- In3PAsSb in P3m1: r²SCAN conventional cell volume (12 atoms) 356.5 Å³, volume per atom 29.71 Å³
- Y4AsS3 in I4/mmm: HSE12s cell volume V 348.4 Å³, number of formula units Z 2, volume per atom 21.77 Å³
- Cu2CdTiS4 in I-42m: r2SCAN+rVV10 unit cell volume (16 atoms) 318.0 Å³
- Mg3NbO5 in P1: r²SCAN cell volume V (Z = 6) 557.3 Å³
- TlNd3Te2 in C2/m: r²SCAN cell volume 782.2 Å³, number of atoms in the cell 24
- HoCoSn in Pnma: r²SCAN volume of the conventional unit cell 247.4 Å³, number of atoms in the cell 12
- Sc2Hf2CuAg3 in I4mm: PBEsol conventional cell volume 295.9 Å³, number of atoms in the cell 16, volume per atom 18.49 Å³
- Hf2ZrGeO8 in I-42m: r²SCAN conventional cell volume 261.1 Å³, number of formula units Z 2
- La8Si5ON14 in P-1: r²SCAN cell volume V 816.5 Å³, number of formula units Z 2, volume per atom 14.58 Å³
- CaLaAsTe in R3m: PET-OMAD-S (machine-learned potential) unit-cell volume (hexagonal axes, Z = 3) 361.8 Å³
- NaCaSeCl in R3m: r²SCAN cell volume V (hexagonal axes, Z = 3) 304.2 Å³, volume per atom 25.35 Å³
- LaMgIr2Si in P4/nmm: PBE unit cell volume (10 atoms) 191.2 Å³, volume per atom 19.12 Å³
- KNaLi2Be4Sb3P in Cm: PET-OMAD-S (machine-learned potential) volume of the unit cell 458.8 Å³, number of formula units Z 2
- LiLaS2 in Pnma: r²SCAN unit-cell volume (16 atoms) 352.5 Å³
- SnSe3 in P4/nmm: MS2 volume of the unit cell (8 atoms) 204.6 Å³
- Sc2MnPd in P4/mmm: r²SCAN volume of the unit cell 73.80 Å³, number of formula units Z 1, volume per atom 18.45 Å³
- ClF5 in I4: r2SCAN+rVV10 unit cell volume (Z = 2) 157.2 Å³
- RbSrTaSe4 in P21/m: r2SCAN+rVV10 unit cell volume (14 atoms) 453.2 Å³
- B-Ta2O5 in C2/c: HSE06 cell volume (28 atoms) 336.5 Å³, volume per atom 12.02 Å³
- LuNi2B2C in I4/mmm: SevenNet-l3i5 (machine-learned potential) conventional cell volume (12 atoms) 126.8 Å³
- LiTlSm2S4 in Cmcm: r2SCAN+rVV10 cell volume V 779.2 Å³, number of atoms in the cell 32
- MnNi2Al4 in R-3m: SevenNet-0 (machine-learned potential) unit-cell volume (hexagonal axes) 282.4 Å³, number of atoms in the cell 21
- Ba2SrAg3O6 in C2/m: r²SCAN unit cell volume 386.7 Å³, number of formula units Z 2
- W3O4Cl8 in P1: r²SCAN cell volume V 351.6 Å³, number of atoms in the cell 15
- Ni4AgPdSn8 in C2/m: PBEsol conventional cell volume 534.6 Å³, number of formula units Z 2, volume per atom 19.09 Å³
- CsTaI6 in C2/c: r2SCAN+rVV10 unit cell volume 1294 Å³, number of formula units Z 4
- ZnBeSi2O6 in C2: r²SCAN cell volume (Z = 2) 244.0 Å³
- W2MoTiSi5 in Cm: PBEsol cell volume (18 atoms) 249.9 Å³
- CdHg5S5Se in P3m1: PBEsol conventional cell volume 311.7 Å³, number of atoms in the cell 12
- AlIn3As4 in P-43m: LDA unit-cell volume 208.6 Å³, number of formula units Z 1
- RbMnN2 in Fd-3m: r²SCAN cell volume (32 atoms) 503.4 Å³
- In3AlSb3As in Cm: r²SCAN cell volume V 509.2 Å³, number of atoms in the cell 16, volume per atom 31.83 Å³